Formula, Space group, Functional, Result
SrMoPO2, P4/mmm, r2SCAN, cell volume V 78.35 Å³; number of formula units Z 1
InZnAu2Mg, "P3m1, No. 156", PBEsol, cell volume V (5 atoms) 95.96 Å³
Zn3CdCsAs3, "Pmm2, No. 25", PET-MAD-S 1.6 (machine-learned potential), cell volume V (Z = 1) 195.7 Å³; volume per atom 24.46 Å³
Ag2ZnSnS4, P-42c, MACE-MPA-0 (machine-learned potential), cell volume V 378.2 Å³; number of formula units Z 2; volume per atom 23.64 Å³
SnZrHfS6, "P3m1, No. 156", PBE+D3(BJ), cell volume V (9 atoms) 197.4 Å³
AgBa2NaTe2F2, "P-4m2, No. 115", HSE06, cell volume V (8 atoms) 210.1 Å³
AuTa, "P4/nmm, No. 129", MS-PBEl, cell volume V 68.91 Å³; number of atoms in the cell 4
Rh2IrRuCa4N4, "Fmmm, No. 69", PET-MAD-S 1.6 (machine-learned potential), cell volume V (48 atoms) 756.9 Å³
Ir2Si, "Pnma, No. 62", r2SCAN, cell volume V 161.4 Å³; number of atoms in the cell 12
GaSiSe, R-3m, r2SCAN+rVV10, cell volume V (hexagonal axes) 416.9 Å³; number of atoms in the cell 18
GaInCuAuTe4, "I-4, No. 82", PET-OMAD-S (machine-learned potential), cell volume V 475.1 Å³; number of formula units Z 2
YZn2Si2, "P4/mmm, No. 123", SCAN, cell volume V (Z = 1) 85.51 Å³
Mo3TaB2C2, "Amm2, No. 38", r2SCAN, cell volume V (Z = 2) 168.5 Å³
CuAcF6, "C2/m, No. 12", HISS, cell volume V 201.2 Å³; number of atoms in the cell 16; volume per atom 12.57 Å³
AuBaN, "C2/c, No. 15", r2SCAN, cell volume V (36 atoms) 829.0 Å³; volume per atom 23.03 Å³
WTa2Rb2TeO12, "C2/m, No. 12", HSE06, cell volume V 547.2 Å³; number of atoms in the cell 36
MgPt2Bi2, I4/mmm, r2SCAN, cell volume V (Z = 2) 215.0 Å³
Ga3AlN4, "Pm-3m, No. 221", r2SCAN, cell volume V (8 atoms) 73.67 Å³
PtRh2Cu3, "P3m1, No. 156", PBEsol, cell volume V 77.40 Å³; number of atoms in the cell 6
SnTiZr2, "P4/mmm, No. 123", SevenNet-l3i5 (machine-learned potential), cell volume V (4 atoms) 84.35 Å³
Mo2VZrN4, "P-1, No. 2", PBEsol, cell volume V (Z = 2) 159.9 Å³; volume per atom 9.995 Å³
SnRh, "P63/mmc, No. 194", r2SCAN, cell volume V (4 atoms) 76.19 Å³
zeta-niobium pentoxide, -, PBE, cell volume V 346.8 Å³; number of atoms in the cell 28
γ-CsPbI3, Pnma, r2SCAN, cell volume V (Z = 4) 931.6 Å³
Sr3Au2O4, C2/m, r2SCAN, cell volume V 671.0 Å³; number of formula units Z 4
Rh2SrGe2, "I4/mmm, No. 139", PET-MAD-S 1.6 (machine-learned potential), cell volume V 192.1 Å³; number of formula units Z 2
Re4Mo3W, "Pm, No. 6", r2SCAN, cell volume V 245.4 Å³; number of formula units Z 2
AlAgMgTe3, "Cm, No. 8", vdW-DF, cell volume V 408.3 Å³; number of atoms in the cell 12; volume per atom 34.03 Å³
ZrTe2S, "P21/m, No. 11", HSE06+D3(BJ), cell volume V (Z = 2) 190.1 Å³
ZnCm2Po2O6(SO4)2, "P-1, No. 2", r2SCAN, cell volume V (21 atoms) 296.1 Å³; volume per atom 14.10 Å³
SnSi3, C2/m, GFN1-xTB (tight binding), cell volume V 384.0 Å³; number of formula units Z 4
As2OS2, P1, SevenNet-0+D3(BJ) (machine-learned potential), cell volume V (10 atoms) 197.5 Å³